hexagonal CaMn2Ga9 (P6/mmm) | r²SCAN | reflectance dip wavelength 550 nm | minimum reflectance of the dip 56 %
triclinic C18H10CuN4O4 (P-1) | r2SCAN+rVV10 | electron DOS effective mass 20 m0 | conduction band effective density of states Nc at 300 K 2.2e+21 per cm³ | energy offset of the next same-spin conduction band 0.51 eV | effective mass (holes) 16 m0 | hole eff. mass (in-plane) 11 m0 | hole density-of-states effective mass 14 m0
monoclinic PdAgO2 (C2/m), V_Pd (q = 0) (4-fold site), pure-element reservoirs, 24-atom supercell | SCAN (remark: doubtful: it includes the strain energy of another functional's geometry) | energy of formation 2.53 eV
tetragonal RuGeSi(001) (P4/nmm), 10.7 Å thick | r²SCAN (remark: doubtful) | density of states N(E) averaged over approximately EF ± 0.2 eV 0.303 states/eV per atom
hexagonal YCo3Ni2 (P6/mmm) | r²SCAN | magnetic moment per atom 0.96 Bohr magnetons per atom
Ru3Rh (Imm2), (100) surface, 5.4 Å film | HSEsol | density of states N(E) averaged over approximately EF ± 0.2 eV 0.893 states/eV per atom
AgSnF5 (C2/c), holes | r2SCAN + spin-orbit coupling (remark: The holes are so heavy that they may hop rather than move in bands, which the calculation assumes) | maximum power factor per unit relaxation time (PF/τ) at 300 K 7.4 ×10¹⁰ W/(m K² s) | maximum power factor per unit relaxation time (PF/τ) at 600 K 7.7 ×10¹⁰ W/(m K² s) | maximum power factor per unit relaxation time (PF/τ) at 900 K 7.3 ×10¹⁰ W/(m K² s)
tetragonal Zr2NbSi2 (P4/mbm) | r²SCAN | reflectivity at 450 nm 46 % | reflectivity at 550 nm 47 % | reflectivity at 633 nm 50 % | reflectivity at 650 nm 50 %
trigonal CrRuGa (P3m1) | PBEsol (remark: doubtful) | density of states N(E) averaged over approximately EF ± 0.2 eV 0.862 states/eV per atom | spin polarisation in the vicinity of the Fermi level -50.97 % | polycrystalline shear modulus in the Voigt-Reuss-Hill approximation 69.21 GPa | modulus of elasticity (Hill average) 186.4 GPa | elastic constant C11 324.8 GPa | elastic constant C12 158.1 GPa
monoclinic CuAl2Se3I (Cm) | HSE06 | average volume per atom 25.7 Å^3/atom
monoclinic Na3U2TaN6 (C2/m) | r²SCAN | nitrogen 2p occupation number per atom 4.0 | centre of gravity of the occupied N 2p states with respect to the top of the valence band -3.11 eV
Nb2SiC (P63/mmc), +2% biaxial strain in the (0001) plane, other dimensions held | OFR2 | calculated band gap 0.00 eV
tetragonal ordered Ta0.5Nb0.5W0.5Mo0.5(110) (P4mm), 6.8 Å thick | LDA | workfunction 4.93 eV
RbKZn2Bi2 (P-3m1) | PET-OMat-S (machine-learned potential) | E_form -0.25 eV per atom
tetragonal TeO2(101) on top of orthorhombic Si2N2O(010) | r2SCAN+rVV10 | ideal work of separation 1.68 J m-2 | shortest distance across the interface 1.59 Å | interface dipole (ID) 0.07 eV
tetragonal Hf6ZnAl (P4/mmm) | r²SCAN | reflectivity at 450 nm 57 % | reflectivity at 550 nm 61 % | reflectivity at 633 nm 59 % | reflectivity at 650 nm 58 %